Compound	Space group	Case	Functional	Energy per atom referenced to the P-31m-ordered phase with 67% unlike pairs [meV atom⁻¹]
Ca2PbCl6	P-31m	P-31m order with 33% unlike pairs	HSE06+D3	5.990